1. tetragonal Bi4Rh in P4/nbm, (110) face, film thickness 19.9 Å: HSE12s (remark: doubtful: it includes the strain energy of another functional's geometry) surface energy σ 0.45 J/m^2